LAK predicts that rhombohedral ordered Al0.5Ga0.5N (space group R-3m, rhombohedral) (fixed ScGaN2 cell) (remark: doubtful) has a hole mass (harmonic mean over directions) of 0.784 m_e.
DFT (r2SCAN) gives rhombohedral indium(III) fluoride (space group R-3c, rhombohedral) an electronic permittivity of 2.22, a lowest optical vibration at Γ of 117 cm⁻¹ and a highest vibration at Γ, with the longitudinal shift of 602 cm⁻¹.
DFT-LDA predicts that zinc telluride has an energy relative to the wurtzite structure of -6.38 meV/atom.
hybrid DFT (HSE06) gives cubic Cs2LaCuBr6 (space group Fm-3m, cubic) a volume of 36.0 Å³/atom.
r²SCAN+rVV10 gives monoclinic potassium tetrabromozincate (space group P21, monoclinic) (remark: without LO-TO splitting) a highest zone-center phonon frequency of 227 cm-1.
hybrid DFT (HSE06) predicts that Ba2ZnP2 (space group Ibam) has a calculated least direct gap of 1.43 eV, a density of 4.67 g/cm³ and an energy above competing phases of -56 meV/atom.
DFT (r2SCAN) predicts that trigonal CaSn2Sb2 (space group P-3m1, trigonal) has a density of states within about 0.2 eV of the Fermi level of 0.511 states/eV per atom.
hybrid DFT (HSE06) predicts that orthorhombic Na2AuP (space group Cmcm, orthorhombic) has a net magnetic moment of 0.00 μB/atom.
PET-MAD-S 1.6 (machine-learned potential) gives tetragonal TiMo3 (space group P4/mmm, tetragonal) a volume of 15.8 Å³/atom.
DFT (r2SCAN) predicts that tetragonal Mn4FeB2P (space group I4/mcm, tetragonal) has a formation energy of -0.46 eV/atom.
a calculation of effective masses (r²SCAN on HSE06's structure, without spin-orbit coupling) predicts that ZnGaPS (space group Pmn21) has a hole mass in the lightest direction of 0.16 mₑ, a holes' distance to the next band at their edge of 0.18 eV, an electrons' least distance to the next band, among the states near their edge of 0.18 eV, a holes' least distance to the next band, among the states near their edge of 0.12 eV and a mean mass of the heavier carrier in r2SCAN of 0.39 mₑ.
non-SCC DFTB (tight binding) predicts that rutile-type silicon dioxide (uniaxially strained by -3.6% along [110], zero transverse strain) has an energy relative to the unstrained cell of 24.13 meV/atom and a uniaxial stress, positive in tension of -30.39 GPa.
DFT (r2SCAN) gives rhombohedral PbZr(BO3)2 (space group R-3, rhombohedral) a net magnetic moment of 0.00 μB/atom.
PBE0 gives trigonal Pb3STe2 (space group P-3m1, trigonal) a calculated smallest direct gap of 1.432 eV.
hybrid DFT (HSE06) predicts that natisite-type lithium titanium silicate has a calculated band gap of 5.27 eV.
PET-OMAD-S (machine-learned potential) gives tetragonal TiTa2Al (space group P4/mmm, tetragonal) an elastic constant C11 of 142.5 GPa, an elastic constant C12 of 164.9 GPa, an elastic constant C13 of 117.5 GPa, an elastic constant C33 of 218.8 GPa and an elastic constant C44 of 61.41 GPa.
DFT (r2SCAN) gives tetragonal Ir2FeAl (space group P4/mmm, tetragonal) a largest atomic moment of 3.35 μB, a magnetisation of 0.00 T, a size of the spin polarisation at Fermi level of 0.0 % and a lead of parallel spins over the best other order of -146 meV per magnetic atom.
r²SCAN+rVV10 gives tetragonal RbAg2PS4 (space group I-42m, tetragonal) a density of 4.20 g/cm³, an energy above competing phases of -15 meV/atom and a cohesive energy of 3.47 eV/atom.
DFT (r2SCAN) predicts that nickeline (nickel arsenide) (under biaxial strain of -2% in the (0001) plane) has a calculated band gap of 0.00 eV. In the lab, unstrained NiAs (niccolite, P63/mmc) shows a band gap of 0 eV (metallic, no gap).
r²SCAN+rVV10 predicts that trigonal chromium sesquisulfide (remark: the magnetic order is undecided) has a largest atomic moment of 2.63 μB, a magnetisation of 0.00 T and a lead of parallel spins over the best other order of -28 meV per magnetic atom. Experimentally, Cr2S3 (β, R-3) has an ordered moment of 1.72 μB (for Cr, 4.2 K, Cr I site).
DFT (r2SCAN) predicts that monoclinic ThPaPt2 (space group P21/c, monoclinic) has a spin polarisation of the current, negative for the minority spin of 0.0 %, a lowest plasma frequency of any direction of 2.38 eV, a highest plasma frequency of any direction of 3.17 eV, a resistivity times mean free path of 18.6 10⁻¹⁶ Ω m², a resistivity times mean free path, along the best axis of 14.7 10⁻¹⁶ Ω m² and a resistivity times mean free path, along the worst axis of 24.9 10⁻¹⁶ Ω m².
rev-vdW-DF2 gives orthorhombic Cs2KGaAs2 (space group Ibam, orthorhombic) a formation energy of -0.53 eV/atom.
hybrid DFT (HSE06) predicts that monoclinic CaB3C2N (space group C2, monoclinic) has a formation energy of -0.61 eV/atom.
r²SCAN+rVV10 predicts that hexagonal NaBeAs (space group P63/mmc, hexagonal) has a lowest optical vibration at Γ of 71 cm⁻¹ and a highest vibration at Γ, with the longitudinal shift of 625 cm⁻¹.